{"formula": "P4/mmm MnPt(110) on P63/mmc NiAs(10-11)", "xc": "r2SCAN+rVV10", "work of separation (WoS) [J/m²]": 3.19, "shortest interfacial contact distance [Å]": 2.46, "interfacial contact potential [eV]": -0.0155}
{"formula": "lead(100) [Fm-3m]/HZO(001) [P2_1] [ferroelectric hafnia (100)] interface", "xc": "r2SCAN+rVV10", "remark": "this method failed a lab check: work of separation", "work of separation (WoS) [J/m²]": 0.466}
{"formula": "indium arsenide (110) [F-43m]/lead telluride (100) [Fm-3m] interface", "xc": "r2SCAN+rVV10", "work of separation (WoS) [J/m²]": 0.346, "shortest interfacial contact distance [Å]": 2.96, "dipole-induced potential shift at the interface [eV]": 0.174}
{"formula": "lutetium stannate (110) [Fd-3m]/copper germanium sulfide (010) [Cc] interface", "xc": "r2SCAN+rVV10", "work of separation (WoS) [J/m²]": 1.00, "shortest interfacial contact distance [Å]": 1.82, "dipole-induced potential shift at the interface [eV]": -0.58}
{"formula": "titanium monosilicide (210) [Pnma]/barium telluride (100) [Fm-3m] interface", "xc": "r2SCAN+rVV10", "remark": "this method failed a lab check: work of separation", "work of separation (WoS) [J/m²]": 0.981}
{"formula": "lithium(100) [Im-3m]/Cu3Sn(001) [Pmmn] interface", "xc": "r2SCAN+rVV10", "work of separation (WoS) [J/m²]": 1.69, "shortest interfacial contact distance [Å]": 2.38, "interfacial contact potential [eV]": -1.52}
{"formula": "P-3m1 CaZn2P2(0001) on I-42d CaGeN2(110)", "xc": "r2SCAN+rVV10", "work of separation (WoS) [J/m²]": 1.17, "shortest interfacial contact distance [Å]": 1.97, "dipole-induced potential shift at the interface [eV]": 0.96}
{"formula": "strontium orthotitanate (001) [I4/mmm]/ZrGeTe4(010) [Cmc2_1] interface", "xc": "r2SCAN+rVV10", "work of separation (WoS) [J/m²]": 0.302, "shortest interfacial contact distance [Å]": 2.84, "dipole-induced potential shift at the interface [eV]": -1.18}
{"formula": "P4/nmm InBi(001) on Pm-3m NiAl(110)", "xc": "r2SCAN+rVV10", "work of separation (WoS) [J/m²]": 1.16, "shortest interfacial contact distance [Å]": 2.59, "interfacial contact potential [eV]": -0.56}
{"formula": "I4/m Nb5Se4(110) on Pnma NiSi(001)", "xc": "r2SCAN+rVV10", "work of separation (WoS) [J/m²]": 1.48, "shortest interfacial contact distance [Å]": 2.46, "interfacial contact potential [eV]": -0.376}
{"formula": "cobalt aluminide (110) in contact with antimony trioxide (100) (valentinite type)", "xc": "r2SCAN+rVV10", "remark": "this method failed its lab check", "interfacial cleavage energy [J/m²]": 0.86, "work of adhesion Wad (at most 2γ_metal) [J/m²]": 0.86, "Young–Dupré contact angle [degrees]": 133}
{"formula": "Ibam SiS2(100) on R3m MoS2(0001)", "xc": "r2SCAN+rVV10", "work of separation (WoS) [J/m²]": 0.15, "shortest interfacial contact distance [Å]": 3.47, "dipole-induced potential shift at the interface [eV]": -0.13}